Computed values

[r2SCAN+rVV10] Sr5CaSe6 (C2/m), at 600 K: force from third-order IFCs as % of that from second-order IFCs at classical thermal displacements = 26, percentage share of four-phonon interactions in the scattering of heat-conducting phonons = 19
[r2SCAN+U] MnNiCa₃O₆ (#167), absolute temperature 600 K: force from third-order IFCs as % of that from second-order IFCs at classical thermal displacements = 20, percentage share of four-phonon interactions in the scattering of heat-conducting phonons = 11, percentage of κ_lat carried by phonon coherences = 30
[r2SCAN] MoO₃ (#176), absolute temperature 300 K: force from third-order IFCs as % of that from second-order IFCs at classical thermal displacements = 15, percentage share of four-phonon interactions in the scattering of heat-conducting phonons = 17, percentage of κ_lat carried by phonon coherences = 6